First-principles data

| Formula | Space group | System | Theory | Remark | Result |
|---|---|---|---|---|---|
| FeSbO4 | Cmmm | (010) surface, ending in O over FeSbO2, from the bulk band edges | HSE | - | surface ionization potential 8.8 eV |
| YCuO$_{3}$ (010) | Pbcm | thickness t = 12.1 Å | r²SCAN | - | surface ionization potential 5.6 eV |
| magnesium selenide (MgSe) | R3m | (10-14) surface, top layer Mg, then Se, from the bulk band edges | r²SCAN+rVV10 | - | surface ionization potential 6.8 eV |
| BiSbTe$_{2}$Se | - | 2D form | r²SCAN | - | ionization potential 5.5 eV |
| YAl$_{3}$N$_{4}$ (110) | P-43m | - | r²SCAN | - | surface ionization potential 5.2 eV |
| SrMgCoF$_{6}$ (10-10) | P-31c | top layer Co (out of MgCo), then a half-occupied layer of F, a half-occupied layer of F, Mg (out of MgCo) and Sr$_{2}$F$_{4}$, from the bulk band edges | HSE | - | surface ionization potential 6.6 eV |
| Sr2CdO3 | P-3m1 | (10-10) surface, 15.4 Å film | r²SCAN | doubtful: the cells may differ in a second way, such as a distortion that only some of them made, so their differences needn't come from the stated change | surface ionization potential 3.6 eV |
| Pb2Ti4O9F2 | C2/m | (010) surface, ending in Pb2Ti4O9F2 over Pb2Ti4O9F2, from the bulk band edges | HSE | - | surface ionization potential 6.8 eV |